| Formula | Space group | System | Theory | 3rd-order/2nd-order force ratio in percent for thermal displacements with classical statistics | 100 × τ_4ph⁻¹/τ_total⁻¹ for heat-carrying modes | off-diagonal contribution to lattice thermal conductivity in percent |
|---|---|---|---|---|---|---|
| Mg6ZrS8 | Fm-3m | at 300 K | r2SCAN meta-GGA | 18 | 9 | 15 |